DFT results

Calculations on platinum germanide (Pt2Ge) in Pnma with r2SCAN yield a formation energy of -0.35 eV per atom.